DFT results

Q: What does r2SCAN+D4 give for Li3AuS2 [Ibam]?
A: The unit cell volume is 404.4 Å³, the number of atoms in the cell is 24 and the volume per atom is 16.85 Å³.

Q: What does GGA-PBE give for Sn2K2PSb [#156]?
A: The unit cell volume is 204.5 Å³, the number of formula units Z is 1 and the volume per atom is 34.09 Å³.

Task: estimate the r2SCAN+rVV10 result for Bi2Sn2MgY2Li [#115].
Answer: conventional cell volume (8 atoms) 206.0 Å³ and volume per atom 25.75 Å³

Task: estimate the r2SCAN+D4 result for zvyagintsevite (PbPd3).
Answer: unit cell volume 66.84 Å³ and number of atoms in the cell 4